Computed values

formula; space group; system; theory; remark; result
HfNb15; Pm-3m; -; PBEsol + SOC; -; "superconducting temperature at other mu star (0.10) 18 K; superconducting temperature at other mu star (0.16) 14 K"
AuBO2; C2/c; -; r²SCAN+D3(BJ); without LO-TO splitting; top optical phonon 1213 cm⁻¹
a-Si0.3Zr0.27Hf0.24Al0.19O1.138N0.511; -; -; r²SCAN+rVV10; a learned potential made the glass; "mean Born charge (Al) 2.88 e; mean Born charge (Hf) 4.71 e; mean Born charge (N) -2.71 e; mean Born charge (O) -2.29 e; mean Born charge (Si) 3.37 e; mean Born charge (Zr) 4.82 e"
Ba2Pd6SnAs; R-3m; -; DFT (r2SCAN); -; states at Fermi level with spin-orbit coupling 0.41 per eV per atom
fergusonite YNbO4; C2/c; Y vacancy; r²SCAN with HSE06 band edges; further charges may be stable; "transition level above valence band (+3/+2) 0.55 eV; transition level below conduction band (+3/+2) 4.69 eV; transition level above valence band (+2/+1) 0.80 eV; transition level below conduction band (+2/+1) 4.44 eV; transition level above valence band (+1/0) 1.31 eV; transition level below conduction band (+1/0) 3.93 eV"
TaRuP; F-43m; -; SCAN+rVV10; -; mean electron mass 0.29 electron masses
Hf2IrGa3; Cm; -; DFT (r2SCAN); -; "electrons per atom (filled shells, Ga 4p) 2.3; band centre from the Fermi level (filled shells, Ga 4p) -3.79 eV"
TiFeRuGa; I-4m2; -; DFT (r2SCAN); -; bulk modulus 178 GPa
CsSr(N3)3; C2/c; -; DFT (r2SCAN); -; "rms displacement at 298 K (Cs, a) 0.171 Å; rms displacement at 298 K (Cs, b) 0.161 Å; rms displacement at 298 K (Cs, c) 0.127 Å; rms displacement at 298 K (Sr, a) 0.112 Å; rms displacement at 298 K (Sr, b) 0.100 Å; rms displacement at 298 K (Sr, c) 0.107 Å"
MoTlOCl4; C2; (100) in-plane biaxial strain of +1.5%, no out-of-plane cell relaxation; hybrid DFT (HSE06); -; largest spin moment on one atom 0.865 μB
Rb2HfCl6(0001); R-3; 11.6 Å thin film; hybrid DFT (HSE06); -; theoretical band gap 5.6 eV
LaPd2CuGa2; Cmmm; -; DFT (r2SCAN); -; energy of formation -0.7 eV per atom